First-principles data

[hybrid DFT (HSE06)] monoclinic KNa₂TlBrCl₃ (space group Pm, No. 6): lowest ω_opt(Γ) (< 0 if imaginary) = 45.88 1/cm
[DFT (r2SCAN)] Co4Ni16OsPt19 (space group I4): maximum on-site magnetic moment = 2.24 μB, spontaneous magnetization = 0.69 T, Fermi-level spin polarization magnitude = 54 %, magnetic energy difference ΔE = E_other − E_FM (lowest-energy other order) = 36 meV per magnetic atom
[r2SCAN+U] YCrₓMn₁₋ₓO₃ (x = 0.25) (space group Pnma, No. 62), substitutionally disordered alloy: mixing enthalpy = 9.7 meV/atom, regular solution parameter Ω = 0.260 eV per shared site, net spin magnetic moment per atom = 0.75 μ_B/atom, crystal density = 5.64 g/cm³, relative volume deviation from Vegard's law = -0.2 %
[DFT (r2SCAN)] cubic (NH₄)₂NaAlF₆ (space group Fm3̄m, No. 225): fluorine 2p occupation number per atom = 5.7, occupied F 2p band centre relative to the VBM = -1.20 eV
[r2SCAN+rVV10] Hf20.7Ti8.9Ta3.3O67.2 glass (remark: a learned potential made the glass): mean Born effective charge (BEC) on hafnium atoms = 5.17 e, mean Born effective charge (BEC) on oxygen atoms = -2.52 e, mean Born effective charge (BEC) on tantalum atoms = 6.07 e, mean Born effective charge (BEC) on titanium atoms = 4.87 e
[r2SCAN+rVV10] Cs2ReCl6 (space group Fm-3m) (remark: without LO-TO splitting): highest Γ-point phonon frequency = 341 1/cm
[hybrid DFT (HSE06)] orthorhombic Li₃TaO₄ (lithium orthotantalate) (space group Pmn2₁, No. 31), (010) face, terminated by 2 Li, with 2 O beneath, from the bulk band edges: E_vac − E_CBM = 0.5 eV
[DFT (r2SCAN)] HfSbH (space group P-6m2), (11-22) surface: surface IP = 4.3 eV